{"compound": "MnCO₃·2H₂O", "space_group": "C2/c", "method": "r2SCAN+U+rVV10", "largest atomic moment [μB]": 4.27, "magnetisation [T]": 0.00, "lead of parallel spins over the best other order [meV per magnetic atom]": -5}
{"compound": "CsSiI₃", "space_group": "R3m", "method": "r2SCAN+rVV10", "volume [Å³ per atom]": 40.7}
{"compound": "RbTaWN4", "space_group": "Pc", "method": "DFT-r2SCAN", "density [g/cm³]": 5.44, "energy above competing phases [meV/atom]": 19, "cohesive energy [eV/atom]": 5.95}
{"compound": "Ir₂Pt₇B", "space_group": "P6̄m2", "method": "DFT-r2SCAN", "magnetic moment [μB per atom]": 0.00}
{"compound": "LuInGa₂O₆", "space_group": "P1̄", "method": "DD-r2SCANH with spin-orbit coupling", "excess of the least direct gap over the band gap by DD-r2SCANH [eV]": 0.00}
{"compound": "TaXeF₇", "space_group": "P1", "method": "the learned potential PET-MAD", "height above the crystal of the lowest other structure found, in a learned potential at its own relaxed structures [meV per atom]": -1}
{"compound": "La₈Pt₇", "space_group": "R3̄", "system": "no spin", "method": "DFT-r2SCAN", "volume [Å³ per atom]": 27.5}
{"compound": "La₂MgBi₄", "space_group": "P4̄m2", "method": "DFT-r2SCAN", "density [g/cm³]": 8.14, "energy above competing phases [meV/atom]": 26, "cohesive energy [eV/atom]": 3.47, "states at Fermi level [per eV per atom]": 0.29}
{"compound": "GaTeI", "space_group": "Pnnm", "system": "gap: own, wavelength: 2000, thickness: 500", "method": "r2SCAN+rVV10 with independent particles and r2SCAN+rVV10's gap, where absorption reaches 1 per μm", "photon energy at which absorption reaches 1 per μm [eV]": 2.03}
{"compound": "Fe₉Si₅O₂₀", "space_group": "C2", "method": "r2SCAN+U", "remark": "the magnetic order is undecided", "largest atomic moment [μB]": 3.78}
{"compound": "TiSiSe", "space_group": "P4/nmm", "method": "DFT-r2SCAN", "remark": "doubtful: it relaxed to a cell whose proportions differ from the given one's by over 8%", "formation energy [eV per atom]": -0.94}
{"compound": "KAuGe", "space_group": "P6₃/mmc", "method": "DFT-PBE", "volume [Å³ per atom]": 29.5}
{"compound": "Na₄P₂S₇", "space_group": "Fmm2", "method": "r2SCAN+rVV10", "density [g/cm³]": 2.18, "energy above competing phases [meV/atom]": 12, "cohesive energy [eV/atom]": 3.47}
{"compound": "Rb3TaO4", "space_group": "Cm", "method": "r2SCAN+rVV10", "density [g/cm³]": 4.69, "energy above competing phases [meV/atom]": 15, "cohesive energy [eV/atom]": 5.21}
{"compound": "alpha-GeTe", "system": "-1% biaxial strain in the (0001) plane", "method": "PET-OMAD-S (machine-learned potential)", "lowest optical phonon at the zone centre (negative if imaginary) [cm⁻¹]": 85.64}
{"compound": "WSSe", "space_group": "R3m", "system": "sheet, 4 layers", "method": "PBE+D3(BJ)", "cleavage energy [J/m²]": 0.67}
{"compound": "HT-clinoenstatite MgSiO₃", "method": "DFT-PBE", "density [g/cm³]": 3.17, "energy above competing phases [meV/atom]": 17, "cohesive energy [eV/atom]": 5.87, "lab value": "MgSiO3 (enstatite, orthorhombic, Pbca): density = 3.2 g/cm³"}
{"compound": "Co₃Ga₂Ge₂", "space_group": "R3m", "method": "DFT-r2SCAN", "formation energy [eV per atom]": -0.09}
{"compound": "Li₃In₂Sn", "space_group": "P3̄m1", "method": "DFT-r2SCAN", "density [g/cm³]": 5.24, "cohesive energy [eV/atom]": 2.47, "states at Fermi level [per eV per atom]": 0.294}
{"compound": "Al2CrO4", "space_group": "Imma", "method": "r2SCAN+U+rVV10", "largest atomic moment [μB]": 3.04, "magnetisation [T]": 0.00, "lead of parallel spins over the best other order [meV per magnetic atom]": -119}
{"compound": "LiBaBi", "space_group": "P4/nmm", "method": "r2SCAN+rVV10", "computed least direct gap [eV]": 0.49}
{"compound": "Ga₂SO₂(SO₄)₂F₂", "space_group": "P1", "method": "r2SCAN+rVV10", "volume [Å³ per atom]": 13.3}
{"compound": "KHgBO₃", "space_group": "P2₁/m", "method": "DFT-PBEsol", "formation energy [eV per atom]": -1.61}
{"compound": "YAlBr₆", "space_group": "R3", "system": "start: r²SCAN", "method": "GW (G₀W₀@r2SCAN)", "computed band gap [eV]": 6.08}